DFT results

crystal & functional & remark & ΔH$_{mix}$ from the Fm$\bar{3}$m end members Zr and Al [meV per atom] \\
\hline
L12 AlZr$_{3}$ & LAK & doubtful: it includes the strain energy of another functional's geometry & -353.2 \\